At the r²SCAN+rVV10 with HSE06 band edges level, Al(110) (Fm-3m) deposited on Mg<sub>3</sub>BN<sub>3</sub>(10-10) (P6<sub>3</sub>/mmc) (remark: this method failed a lab check: a barrier's change between two metals on one substrate) shows a Φ<sub>Bn</sub> of 0.801 eV and a Φ<sub>Bp</sub> of 1.78 eV.
At the r²SCAN with HSE06 band edges level, the interface between Ir and GaSb(110) (remark: this method failed a lab check: a barrier's change between two contacts on one III–V crystal; this method failed a lab check: a barrier's change between two nitrides or other such compounds on Si or Ge) shows a Φ<sub>Bn</sub> of 0.274 eV and a Φ<sub>Bp</sub> of 0.264 eV.